CdSc2Se4 in Fd-3m, (100) surface, ending in half a plane of Cd over 2 Se, from the bulk band edges / HSE06 / surface electron affinity: 4.76 eV
InVO4 in Cmcm, Ni on In's site / r2SCAN with HSE06 band edges / zero phonon line (electron capture at charge 0): 2.90 eV / mean phonon energy (electron capture at charge 0): 80 meV / emission peak if radiative (electron capture at charge 0): 1.95 eV
ZnGeP2 in Aem2 / LDA (remark: doubtful: it includes the strain energy of another functional's geometry) / formation energy: -0.18 eV per atom; vs expt.: ZnGeP2 (I-42d): formation enthalpy -96.7 kJ/mol, or -0.251 eV/atom
Ag2Cu2S4Ti in I-42m / r²SCAN / electron effective mass: 1.19 electron masses